Task: estimate the PBEsol+SOC result for ThAs (Pm-3m).
Answer: volume of the unit cell 46.72 Å³ and number of formula units Z 1

Task: estimate the PBE result for Ru$_2$GeSi (P2$_1$/m).
Answer: unit cell volume (8 atoms) 116.0 Å³ and volume per atom 14.50 Å³